| compound | space group | functional | unit cell volume (6 atoms) [Å³] |
|---|---|---|---|
| NaInBi | P4/nmm, No. 129 | r²SCAN+rVV10 | 195.2 |